Computed values

- Pb$_2$TeSe in P4/mmm: DFT-PBE cell volume 131.2 Å³, number of formula units Z 1, volume per atom 32.80 Å³
- AsF$_4$ in P1: HSE06+D3(BJ) volume of the unit cell 152.6 Å³, number of formula units Z 2
- Ni2TiRe2TeO14 in P-31c: r2SCAN+U+rVV10 unit-cell volume 515.2 Å³, number of atoms in the cell 40, volume per atom 12.88 Å³
- CsCl-type TlI in Pm-3m: rev-vdW-DF2 cell volume (Z = 1) 74.36 Å³
- MgTiNi$_2$Sb$_2$ in I$\bar{4}$2d: DFT-PBE cell volume 433.2 Å³, number of atoms in the cell 24, volume per atom 18.05 Å³
- BaTiTeO$_6$ in Pnma: DFT-r2SCAN unit-cell volume (36 atoms) 471.6 Å³
- Ta$_2$O$_5$ in Cmmm: PET-OMAD-S (machine-learned potential) unit cell volume (14 atoms) 192.9 Å³
- C$_{18}$H$_{16}$Cl$_2$N$_4$Pd in P$\bar{1}$: PET-OMat-S+D3(BJ) (machine-learned potential) unit-cell volume 430.5 Å³, number of atoms in the cell 41, volume per atom 10.50 Å³
- Cd2SnGeO6 in R3: DFT-PBE conventional cell volume (hexagonal axes, 30 atoms) 353.1 Å³
- MgCdHg$_2$S$_4$ in Pm: DFT-PBEsol unit cell volume (8 atoms) 195.6 Å³
- Pt$_4$Si in Cmmm: DFT-r2SCAN unit cell volume (Z = 2) 154.4 Å³
- SnSi$_3$C$_2$Ge$_2$ in Pm: SevenNet-l3i5 (machine-learned potential) (remark: doubtful: it relaxed to a cell whose proportions differ from the given one's by over 8%) unit-cell volume 135.1 Å³, number of formula units Z 1, volume per atom 16.89 Å³